Q: What does HSE06 give for AlGa3P2As2 (No. 42)?
A: The computed band gap Eg is 1.91 eV.

Q: What does r²SCAN give for ZrPtCuIn (F-43m)?
A: The 4d-projected electron count per Zr site in the occupied bands is 3.1, the band center ε_4d − EF of occupied Zr states is -2.63 eV, the 5d-projected electron count per Pt site in the occupied bands is 8.9, the band center ε_5d − EF of occupied Pt states is -3.75 eV, the 3d-projected electron count per Cu site in the occupied bands is 9.7 and the band center ε_3d − EF of occupied Cu states is -3.07 eV.

Q: What does r2SCAN+rVV10 give for Ge(111) covered by YGe3(001)?
A: The smallest cross-interface atomic separation is 2.45 Å and the dipole potential step across the interface is -0.70 eV.

Task: estimate the r²SCAN result for Al4Pt3NiCa2 (No. 115).
Answer: N_3d(EF) of Ca in states/(eV·Ca atom) 0.38, N_3d(EF) of Ni in states/(eV·Ni atom) 0.76, N_5d(EF) of Pt in states/(eV·Pt atom) 0.24 and N_3p(EF) of Al in states/(eV·Al atom) 0.46

Q: What does r2SCAN+U+rVV10 give for the NiN2O6(02-21) surface (No. 148)?
A: The surface IP is 7.92 eV.

Q: What does r2SCAN+rVV10 with HSE06 band edges give for hexagonal NbN(10-10) on top of 4H SiC(10-10) (remark: this method failed a lab check: a barrier's change between two metals on one substrate)?
A: The Schottky barrier height for electrons is 1.18 eV and the Schottky barrier height for holes is 1.96 eV.

Task: estimate the r²SCAN result for Zn4SSe3 (No. 121) (uniaxial strain ε = +1% along [001]) (remark: without LO-TO splitting).
Answer: highest optical phonon frequency at Γ 294 1/cm

Q: What does SevenNet-0 (machine-learned potential) give for Al2Ag4Y5Gd (No. 139)?
A: The modulus of rigidity (Hill average) is 15.34 GPa, the Hill-averaged Young's modulus is 42.58 GPa, the highest Γ-point phonon frequency of the simulation cell is 209.4 1/cm, the formation energy referenced to the P4/mmm phases of Y3Ag2Al and Gd3Ag2Al is 2.662 meV per atom, the Poisson's ratio (Voigt–Reuss–Hill average) is 0.388 and the speed of sound (longitudinal, polycrystalline) is 3.682 km s⁻¹.